Simulation summary

Formula; Symmetry; Functional; Remark; Result
Mo2P; P21/m; DFT (r2SCAN); -; "unit cell volume 88.92 Å³; number of formula units Z 2; volume per atom 14.82 Å³"
orthorhombic B5N2As3; Imm2, no. 44; DFT (PBE); -; "unit cell volume 207.6 Å³; number of formula units Z 2"
orthorhombic CoFe; Pmma, no. 51; DFT (PBEsol); not the ground state; "unit cell volume 39.70 Å³; number of atoms in the cell 4"
Tl2Ge2Se5; C2/c; r2SCAN+rVV10; -; unit cell volume (Z = 8) 2079 Å³